Calculated properties

formula & space group & functional & result \\
\hline
TaVO₄ & P2₁/c & MACE-MPA-0 (machine-learned potential) & unit-cell volume (12 atoms) 138.4 Å³; volume per atom 11.54 Å³ \\
wurtzite GeC & P6₃mc & PBEsol & unit-cell volume 47.46 Å³; number of formula units Z 2; volume per atom 11.87 Å³ \\
ordered Mg₁.₂₅Cd₀.₇₅HfO₄ & C2 & r²SCAN+rVV10 & unit-cell volume (112 atoms) 1391 Å³ \\
La₅Rh & C2/m & r2SCAN & unit-cell volume 403.6 Å³; number of formula units Z 2 \\
AlBAsSb & R3m & LDA & unit-cell volume (hexagonal axes) 225.7 Å³; number of atoms in the cell 12; volume per atom 18.81 Å³ \\
ordered Cd₀.₇₅Hg₀.₂₅Te & P4̄3m & PBEsol & unit-cell volume (8 atoms) 274.4 Å³ \\
C₄Cl₃CoO₄Ge & R3 & SevenNet-l3i5+D3(BJ) (machine-learned potential) & unit-cell volume (hexagonal axes) 738.9 Å³; number of formula units Z 3 \\
EuFe₂Al₈ & Pbam & r2SCAN & unit-cell volume 722.0 Å³; number of formula units Z 4; volume per atom 16.41 Å³ \\
Zr₈SeS₃ & Imm2 & PET-MAD-S 1.6 (machine-learned potential) & unit-cell volume 500.5 Å³; number of formula units Z 2 \\
B2 YIr & - & TPSS & unit-cell volume (Z = 1) 39.72 Å³ \\
ZnIn₂Te₄ & I4̄ & r2SCAN & unit-cell volume 480.9 Å³; number of formula units Z 2 \\
BaCa2I5Br & Cm & PET-MAD-S 1.6 (machine-learned potential) & unit-cell volume 797.5 Å³; number of atoms in the cell 18; volume per atom 44.31 Å³ \\
TiH3 & P63/mmc & r2SCAN & unit-cell volume (Z = 2) 47.92 Å³ \\
HgAlCl₄ & P1̄ & r²SCAN+rVV10 & unit-cell volume (12 atoms) 316.8 Å³; volume per atom 26.40 Å³ \\
AgLiO & P6₃/mmc & optB88-vdW & unit-cell volume (6 atoms) 69.92 Å³ \\
CrV₂O₆ & P4₂nm & r²SCAN+U & unit-cell volume 175.5 Å³; number of atoms in the cell 18 \\
Ba₂Ge & P6̄2m & r²SCAN+rVV10 & unit-cell volume 339.8 Å³; number of formula units Z 3 \\
AuCu3-type YSn3 & Pm-3m & WC & unit-cell volume (4 atoms) 100.4 Å³; volume per atom 25.09 Å³ \\
Sc3AuIn2 & P4/mmm & PET-OMat-S (machine-learned potential) & unit-cell volume (6 atoms) 130.6 Å³; volume per atom 21.77 Å³ \\
BaAuScTe₃ & Pnma & r²SCAN+rVV10 & unit-cell volume 728.6 Å³; number of atoms in the cell 24 \\
Y₂CoSn₂ & C2/m & r2SCAN & unit-cell volume 469.6 Å³; number of atoms in the cell 20 \\
MgCo₃O₄ & Cm & SevenNet-0 (machine-learned potential) & unit-cell volume 196.7 Å³; number of formula units Z 2 \\
Mg4ZnO5 & I4/m & r2SCAN & unit-cell volume (20 atoms) 186.8 Å³ \\
MgZn₃SnO₆ & R3m & PBE & unit-cell volume (hexagonal axes) 406.4 Å³; number of atoms in the cell 33 \\